DFT results

With r²SCAN, we obtain for Li2 N8 Pt3 S1 in R$\bar{3}$m, no. 166 a conventional cell volume (hexagonal axes) of 455.2 Å³ and a number of formula units Z of 3.